DFT results

According to r2SCAN, Y2O2Te [I4/mmm] has a volume of the unit cell (10 atoms) of 191.9 Å³ and a volume per atom of 19.19 Å³.